## α-cobalt diiodide (P-3m1)
LDA (VWN) results
remark: not the ground state
total magnetic moment: 2.79 μB/formula unit